First-principles data

formula & symmetry & method & lattice thermal conductivity estimated with the Slack equation at 300 K [W/(m K)] \\
\hline
Zn2FeF6 & C2/m & Slack's formula on r²SCAN+U's elastic constants & 1.1 \\
YGe$_2$Si$_6$O & R$\bar{3}$m & Slack's formula on r²SCAN's elastic constants & 13.1 \\